{"formula": "MgZr3N", "sg": "Pm-3m", "xc": "mBEEF", "unit cell volume (Z = 1) [Å³]": 91.14}
{"formula": "Pd8InSn2", "sg": "Immm", "xc": "r²SCAN+D3(BJ)-ATM", "unit cell volume (22 atoms) [Å³]": 365.8}
{"formula": "simple cubic Sb", "xc": "DFT (PBEsol)", "unit cell volume [Å³]": 28.73, "number of atoms in the cell": 1}
{"formula": "Sr2GaWO6", "sg": "P2_1/c", "xc": "r²SCAN+U", "unit cell volume (20 atoms) [Å³]": 243.4, "volume per atom [Å³]": 12.17}
{"formula": "GaAl2PAs2", "sg": "P3m1", "xc": "DFT (PBE)", "unit cell volume [Å³]": 136.7, "number of atoms in the cell": 6}
{"formula": "ordered Hf0.5Zr1.5NbN3", "sg": "P3m1", "xc": "PET-OMat-S (machine-learned potential)", "unit cell volume [Å³]": 140.2, "number of atoms in the cell": 12}
{"formula": "ZnGeN2", "sg": "R3m", "xc": "PET-OMat-S (machine-learned potential)", "unit cell volume (hexagonal axes, Z = 3) [Å³]": 143.4}
{"formula": "B2 RhZn", "xc": "DFT (PBEsol)", "unit cell volume [Å³]": 26.27, "number of formula units Z": 1}
{"formula": "HfTaSi4", "sg": "F222", "xc": "DFT (PBE)", "unit cell volume [Å³]": 370.2, "number of formula units Z": 4}
{"formula": "LaRh2Zn2B", "sg": "P4/mmm", "xc": "mBEEF", "unit cell volume [Å³]": 97.52, "number of formula units Z": 1}
{"formula": "MgScAlTiO6", "sg": "R3", "xc": "DFT (r2SCAN)", "unit cell volume (hexagonal axes) [Å³]": 300.3, "number of atoms in the cell": 30, "volume per atom [Å³]": 10.01}
{"formula": "Zn30GeTe24S5", "sg": "C2", "xc": "HSEsol", "unit cell volume (120 atoms) [Å³]": 3142}
{"formula": "Rb2MgZnF6", "sg": "P4/mmm", "xc": "PET-MAD-S 1.6 (machine-learned potential)", "unit cell volume [Å³]": 135.9, "number of formula units Z": 1}
{"formula": "Nb2GaC MAX phase", "sg": "P63/mmc", "xc": "DFT-LDA", "unit cell volume [Å³]": 110.6, "number of atoms in the cell": 8}
{"formula": "Ba2NiCu3Si2", "sg": "P3m1", "xc": "DFT (r2SCAN)", "unit cell volume [Å³]": 166.7, "number of formula units Z": 1}
{"formula": "scheelite ZrGeO4", "xc": "DFT (r2SCAN)", "unit cell volume [Å³]": 251.5, "number of formula units Z": 4}